PBEsol run on AuAgSn4 (Imma) (remark: doubtful: it relaxed to a cell whose proportions differ from the given one's by over 8%) finished: DOS within ~0.4 eV of EF = 0.466 states/eV per atom, energy relative to the P4/mmm ordering = -0.104 meV per atom
r2SCAN+rVV10 run on TiTaRe4 (F-43m, cubic) finished: DOS within ~0.4 eV of EF = 1.062 states/eV per atom
vdW-DF-C09 run on hcp Al (P63/mmc) finished: DOS within ~0.4 eV of EF = 0.426 states/eV per atom
LDA run on NbCr6Sn3Ge3 (P3m1, trigonal) finished: DOS within ~0.4 eV of EF = 1.155 states/eV per atom
GAM run on Ba7BiSb2O2 (I4/mmm, tetragonal), neutral V_{Ba} center (site 2 of 3), 24-site supercell finished: DOS within ~0.4 eV of EF = 0.124 states/eV per atom
PBEsol run on Sc7As2Te2 (Imm2, orthorhombic), neutral V_{Te} center (7-fold site), 33-site supercell (remark: doubtful: the average over energy may be far from the value at the Fermi level itself, and can even change the other way) finished: DOS within ~0.4 eV of EF = 1.075 states/eV per atom
PBEsol run on InGa2N2As (P3m1, trigonal) finished: DOS within ~0.4 eV of EF = 0.093 states/eV per atom
BEEF-vdW run on TaW4Mo3 (Pmmm) finished: DOS within ~0.4 eV of EF = 0.462 states/eV per atom
PBEsol run on VZnAlGa (Pmm2), 2 + 2 superlattice finished: DOS within ~0.4 eV of EF = 0.573 states/eV per atom
MS-PBEl run on Ca2PtAl3 (P63/mmc, hexagonal), neutral V_{Ca} center, 36-site supercell finished: DOS within ~0.4 eV of EF = 0.377 states/eV per atom
SG4 run on V3NiIr2 (C2/m, monoclinic) finished: DOS within ~0.4 eV of EF = 0.938 states/eV per atom
rev-vdW-DF2 run on Mo2SbTe3 (P-3m1, trigonal) finished: DOS within ~0.4 eV of EF = 0.787 states/eV per atom